At the HSE12s level, SnPb5C2 in I-4, no. 82 shows a unit-cell volume of 434.0 Å³, a number of formula units Z of 2 and a volume per atom of 27.12 Å³.
According to BEEF-vdW, Lu2PbI2 in R-3m, no. 166 has a unit cell volume (hexagonal axes, 15 atoms) of 556.6 Å³.